Simulation summary

formula  symmetry  theory  remark  mean bond length at the Co site for 4-fold coordination [angstrom]
Ca2Fe3CoSi4  C222  r²SCAN  doubtful  2.296
La2Co3AgSi4  C222  r²SCAN  -  2.352